r2SCAN with HSE06 band edges predicts that an O interstitial in BaTe4O9 [C2/c] (in the growth that favours it most) (remark: further charges may be stable) has an E_f(q = 0, EF = E_VBM) of 1.20 eV and an E_f(q = -2, EF = E_VBM) of 5.43 eV.